- C5MoTa2Zr2 in Cm, #8, B replacing C (B_C) (next to 6 Ta), 1-in-15 replacement: r²SCAN a-axis lattice constant 5.568 Å, unit-cell parameter b 3.216 Å, lattice parameter c 13.22 Å, average distance from the dopant site to its 6 nearest neighbors 2.271 Å, change in cell volume per atom 0.559 %
- C10H8N6Se2Zn in Cmce, #64, H vacancy (V_H), Wyckoff site 16g, x = 0.11, y = 0.18, z = 0.06: r²SCAN+rVV10 with HSE06 band edges number of unpaired electrons in the +1 charge state 0.00, number of unpaired electrons in the 0 charge state 1, number of unpaired electrons in the -1 charge state 0.00
- B6CdHfO18Sr6 in R-3, #148, temperature: 600 K: r²SCAN median phonon mean free path for heat conduction 7.6 nm, median phonon group velocity (heat-carrying modes) 2.7 km/s, median relaxation time of heat-carrying phonons 2.0 ps
- spinel magnesium orthogermanate, +3% [001] uniaxial strain, lateral dimensions fixed: GW (G0W0 from HSE06) computed minimum direct band gap 6.402 eV [observed: Mg2GeO4 (spinel, Fd-3m): optical gap = 5.1 eV (film, spectroscopic ellipsometry)]
- YZn2Ge2 in Cmcm: r²SCAN principal EFG component Vzz at the Y site 1.72 ×10²¹ V/m², Y-site field-gradient asymmetry parameter 0.02
- AsOSbSr4 in I4mm, #107, C replacing As (C_As), at the chemical potential limit most favorable to the defect: r²SCAN+rVV10 with HSE06 band edges E_form at the VBM (q = +2) 2.35 eV, E_form at the VBM (q = +1) 2.37 eV, E_form at the VBM (q = 0) 2.79 eV, E_form at the VBM (q = -1) 3.73 eV
- wurtzite gallium nitride, diffusion of interstitial Co, q = +1, unpaired electrons: 2: r²SCAN migration energy barrier Em parallel to the (0 0 1) plane 1.07 eV, upper-bound migration barrier for 3D percolation 1.56 eV
- Na10Sn12Sr in I-43m, #217: HSE computed band gap Eg 1.0 eV
- Cmce P(010) on P-4m2 CdZnTe2(100) [zincblende (110)]: r²SCAN+rVV10 with HSE06 band edges valence-band edge of P above that of CdZnTe2 0.66 eV, conduction-band edge of P above that of CdZnTe2 -0.47 eV
- AgPdV in C2/c, #15: PBEsol+DMFT long-time d-shell moment in the paramagnet (maximum over sites) 1.152 Bohr magnetons, largest instantaneous d-shell moment m_inst 2.333 Bohr magnetons, quasi-particle mass in units of the bare band mass 1.995
- CaNi5Sn3 in Cmcm: r²SCAN interband contribution to ε2 at 0.5 eV 82, interband contribution to ε2 at 0.75 eV 42, interband contribution to ε2 at 1 eV 31, interband contribution to ε2 at 1.25 eV 26, interband contribution to ε2 at 1.5 eV 20, interband contribution to ε2 at 2 eV 14
- HfSe2 in P-3m1: AMSET without the carriers' screening of phonons (r²SCAN's bands fitted to HSE06's, with spin-orbit coupling) relative contribution of polar optical phonons to electron scattering in the pure crystal at 600 K 96 %, AMSET peak σS² along the most favourable axis divided by σS² along the least favourable axis at equal n-type doping and 600 K 47.6, AMSET power factor at 600 K and optimal electron doping along the most favourable axis 42.3 μW/(cm K²), electrical conductivity at an electron concentration of 10¹⁹ cm⁻³ and 600 K (AMSET) 23 S/cm, μn from AMSET at 600 K and 10¹⁹ electrons/cm³ 14 cm²/(V s)